Calculated properties

With r2SCAN with HSE06 band edges, we obtain for interstitial H in ZnP$_2$S$_6$ in C2/c (Δμ at the growth limit of lowest defect ΔH$_f$) a formation energy with Fermi level at valence band top (charge +1) of -0.30 eV, a formation energy with Fermi level at valence band top (charge 0) of 1.77 eV and a formation energy with Fermi level at valence band top (charge -1) of 2.43 eV.